We ran r²SCAN+rVV10 on amorphous Al2O3–ZrO2–Y2O3 (56.7 mol% Al2O3, 33.3 mol% ZrO2, 10 mol% Y2O3) (remark: a learned potential made the glass) and found that its dens. is 3.957 g/cm³, its E is 132.039 GPa, its mean number of nearest neighbours around a cation is 5.036, its average bond distance is 1.953 angstrom and its formation energy is -3.396 eV atom⁻¹.
We ran DFT-HSE06 on monoclinic InUS4 in P2/m, no. 10 and found that its calculated Eg^dir is 2.38 eV.
When Lu2CN2O2 in P-3m1 is calculated with r²SCAN0, the calculated minimum direct band gap is 6.133 eV.
When Ruddlesden–Popper Sr3Ti2O7 is calculated with r²SCAN+D3(BJ), the calculated minimum direct band gap is 2.632 eV.
When cubic Si(100) covered by cubic BaSnO3(100) is calculated with r²SCAN+rVV10, the interfacial work of separation is 3.11 J/m^2, the smallest cross-interface atomic separation is 1.62 angstrom and the dipole-induced potential shift at the interface is -0.803 eV.
When CH4N3Rb in Pnma is calculated with r²SCAN+rVV10, the Rb-projected mean phonon frequency is 79 cm-1, the C-projected mean phonon frequency is 954 cm-1, the N-projected mean phonon frequency is 583 cm-1 and the H-projected mean phonon frequency is 1720 cm-1.
When monoclinic GaAlNAs in Cc, no. 9 is calculated with DFT-PBEsol, the hole effective mass mh* harmonically averaged over directions is 1.230 m_e, the Hill shear modulus is 62.38 GPa, the VRH Young's modulus is 158.6 GPa, the Poisson's ratio νH in the Hill approximation is 0.271 and the empirically estimated Vickers hardness is 9.420 GPa.
We ran r²SCAN with HSE06 band edges on the point defect N_O in cubic polonium dioxide (PoO2) in Fm-3m, no. 225 and found that its trap level Et − Ev (+3/+2) is 1.19 eV and its trap depth Ec − Et (+3/+2) is 1.39 eV.
We ran r²SCAN+rVV10 on 1L WSSe (S side down) in contact with TaS2 and found that its unrelaxed work of adhesion is 0.323 J/m^2, its equilibrium interlayer distance deq is 3.22 angstrom, its WF of the contact is 6.13 eV and its vacuum level (VL) shift due to the added sheet is -1.01 eV.
When Li2IrSi3 in P63/mmc is calculated with DFT-r2SCAN, the ħΩ_p is 4.2 eV, the r.m.s. band velocity at the Fermi level is 0.63 ×10⁶ m/s, the logarithmic average phonon frequency ω_log is 24 meV, the coupling-weighted RMS phonon energy is 30 meV, the λ⟨ω²⟩ is 490 meV² and the energy below which phonons contribute 50% of the EPC constant λ is 26 meV.
We ran r²SCAN+U on monoclinic V(SeO3)2 in P2_1/c, no. 14 and found that its site-resolved magnetic moment (V) is 0.81 μ_B.
When AuCuHgSnS4 in I-4 is calculated with AM05, the mean atomic volume is 22.4 Å^3/atom.